VFe5AlSi3 (R3m, #160) | r2SCAN meta-GGA | total magnetic moment per atom 0.00 μB/atom
Nb4V2In3C3 (C2/c, #15) | r2SCAN meta-GGA | mean atoms-in-molecules (AIM) charge on Nb 1.23 e | mean atoms-in-molecules (AIM) charge on V 1.17 e | mean atoms-in-molecules (AIM) charge on In -0.54 e | mean atoms-in-molecules (AIM) charge on C -1.88 e
BiGaSe2 (R-3m, #166) | r2SCAN+rVV10 | shear modulus G 19 GPa | E-modulus 52 GPa
LaCu2AlS4 (I222, #23) | r2SCAN meta-GGA (remark: has imaginary modes; without LO-TO splitting) | top zone-centre optical mode 452 cm^-1